Q: What does MACE-MPA-0+D3(BJ) (machine-learned potential) give for ordered AcSc2O4I0.5Br0.5 [I4/mmm]?
A: The energy of formation is -3.20 eV/atom.

Q: What does DFT (r2SCAN) give for V6C5 [P3_112] (temperature: 600 K)?
A: The median free path (heat carriers) is 58 nm, the median speed (heat carriers) is 5.0 km/s and the median lifetime (heat carriers) is 13 ps.

Q: What does hybrid DFT (HSE06) give for rubidium copper trichloride [Pbcn]?
A: The sizes of the largest moments within atomic spheres (Cu) is 0.66 μB and the sizes of the largest moments within atomic spheres (Cl) is 0.13 μB.

Q: What does DFT (r2SCAN) give for MgRuGe [P4/nmm]?
A: The width of hyperbolic range is 0.15 eV and the mean interband ε2 from 800 to 2500 nm is 16.

Task: estimate the DFT (r2SCAN) result for Y3Mg3PtGa2 [P-62m].
Answer: energy of formation -0.73 eV/atom

Q: What does DFT (r2SCAN) give for low-cristobalite gallium orthophosphate (remark: signs depend on the cell's orientation)?
A: The ions' part of the Pockels coefficient (r63) is 0.55 pm/V, the ions' part of the Pockels coefficient (r52) is 0.38 pm/V and the ions' part of the Pockels coefficient (r41) is 0.17 pm/V.

Task: estimate the r²SCAN with HSE06 band edges result for a-HfO2 covered by Ti3Ta (remark: a learned potential made the glass; doubtful).
Answer: hole barrier 4.315 eV

Q: What does DFT (r2SCAN) give for Ca2Pt3ZnGe4 [P-4m2]?
A: The interband ε2 (3 eV) is 8.0 and the interband ε2 (5 eV) is 6.8.

Q: What does r²SCAN+rVV10 give for C3H9N3O2 [P2_12_12_1]?
A: The mean Bader basin volume (C) is 6.2 Å³, the mean Bader basin volume (H) is 4.1 Å³, the mean Bader basin volume (O) is 16.3 Å³ and the mean Bader basin volume (N) is 15.2 Å³.

Q: What does the Bethe-Salpeter equation for an X-ray absorption spectrum (on r²SCAN's bands) give for ordered AgAlSe0.5S1.5 [C2] (remark: at one of S's 2 sites)?
A: The cross-section at the first peak of the S K edge by the Bethe-Salpeter equation is 0.30 Mb.

Q: What does DFT (r2SCAN) give for Li2Tl [Cmcm]?
A: The field gradient Vzz (Tl) is -2.26 ×10²¹ V/m² and the field gradient's asymmetry (Tl) is 0.73.

Q: What does DFT (r2SCAN) give for cubic Laves phase TaCo2?
A: The shear modulus is 101 GPa, the Young's modulus is 264 GPa, the Poisson ratio is 0.31, the density is 12.9 g/cm³, the hydrostatic bulk modulus is 229 GPa and the universal anisotropy index is 0.24.
When TaCo2 (α, MgZn2 type, P63/mmc) is measured, the density is 12.73 g/cm³ (X-ray density, X-ray diffraction).